Simulation summary

DFT-r2SCAN predicts that Y2Al3 [Immm] has a principal EFG component V<sub>zz</sub> at the Y site of -1.02 ×10²¹ V/m² and a η of the EFG at Y of 0.56. DFT-r2SCAN gives O<sub>6</sub>Rh<sub>3</sub>Y [Cmmm, No. 65] a principal EFG component V<sub>zz</sub> at the Y site of 13.3 ×10²¹ V/m² and a η of the EFG at Y of 0.61. DFT-r2SCAN gives CIn<sub>2</sub>OSc<sub>6</sub> [Fm-3m, No. 225] a principal EFG component V<sub>zz</sub> at the O site of 0.00 ×10²¹ V/m². DFT-r2SCAN gives Rh<sub>2</sub>RuTi<sub>3</sub> [P4/mmm, No. 123] a principal EFG component V<sub>zz</sub> at the Ru site of -0.12 ×10²¹ V/m², a η of the EFG at Ru of 0.00, a magnitude of the Ru quadrupole coupling constant of 1.28 MHz, a highest ν<sub>NQR</sub>(Ru) of 0.385 MHz, a principal EFG component V<sub>zz</sub> at the Rh site of -2.61 ×10²¹ V/m² and a η of the EFG at Rh of 0.00.